We ran HSE06 on Si at the O position (Si_O) in polar orthorhombic zirconium dioxide (Wyck. 4a, frac. coords. 0.13 0.43 0.36) (remark: further charges may be stable) and found that its (+4/+2) transition level above the valence band is 3.47 eV, its (+4/+2) transition level below the conduction band is 2.03 eV, its (+2/0) transition level above the valence band is 3.94 eV, its (+2/0) transition level below the conduction band is 1.56 eV, its (0/-2) transition level above the valence band is 4.55 eV and its (0/-2) transition level below the conduction band is 0.95 eV.
When an O vacancy defect (v_O) in K3Ge(OH)S3·H2O (P-1, no. 2) (2i site at (0.46, 0.51, 0.21)) is calculated with r²SCAN with HSE06 band edges (remark: further charges may be stable), the (+2/0) transition level above the valence band is 1.18 eV and the (+2/0) transition level below the conduction band is 3.10 eV.